DFT results

[r²SCAN+U] PtNiY2O6 (P21/c, no. 14): sizes of spin moments (with spin-orbit coupling, Ni) = 1.66 μB, net spin moment (with spin-orbit coupling) = 1.99 μB per formula unit
[r²SCAN] RuGaCa2O6 (P21/c, no. 14), T = 600 K: median free path (heat carriers) = 14 nm, median speed (heat carriers) = 3.8 km/s, median lifetime (heat carriers) = 3.0 ps
[r²SCAN+U] CeLa2K3O6 (C2/m, no. 12): energy above hull = 0.0 meV/atom, density = 4.75 g/cm³
[BLYP] triclinic CuWO4 (P-1) (remark: doubtful: the run may have ended in a false, metastable or unconverged electronic or spin state): magnetic moment = 0.00 μB/atom
[r²SCAN + spin-orbit coupling] YInSe2 (R-3m) (remark: The undoped crystal's own electrons and holes change the coefficient by 10 μV/K or more up to 10¹⁸ per cm³ at 900 K, and the second set's often at heavier doping and lower temperature too. Those values hang on the gap, and on giving electrons and holes the same relaxation time. r2SCAN usually makes a gap too narrow. HSE06 gives these bands a gap of 1.15 eV): undoped conductivity over relaxation time (a, 600 K) = 0.0015 ×10¹⁸ per Ω m s, undoped conductivity over relaxation time (a, 900 K) = 0.046 ×10¹⁸ per Ω m s, undoped conductivity over relaxation time (c, 600 K) = 0.0025 ×10¹⁸ per Ω m s, undoped conductivity over relaxation time (c, 900 K) = 0.075 ×10¹⁸ per Ω m s
[r²SCAN] CuAlSeS (Cc): quadrupole coupling size (Al) = 1.24 MHz, highest NQR line (Al) = 0.362 MHz, field gradient Vzz (Se) = -10.4 ×10²¹ V/m², field gradient's asymmetry (Se) = 0.69, field gradient Vzz (S) = 3.84 ×10²¹ V/m², field gradient's asymmetry (S) = 0.93
[r²SCAN+rVV10] hexagonal Ti (10-11) with a rutile IrO2 (101) overlayer: work of separation = 7.44 J/m², shortest distance across = 1.84 Å, contact potential = 1.36 eV
[r²SCAN + spin-orbit coupling] NaLiSi2O5·2H2O (C2/c, no. 15), conduction electrons: Seebeck coefficient at 300 K (doping 1e+18 per cm³) = -409 μV/K, Seebeck coefficient at 300 K (doping 1e+19 per cm³) = -218 μV/K, Seebeck coefficient at 300 K (doping 1e+20 per cm³) = -71 μV/K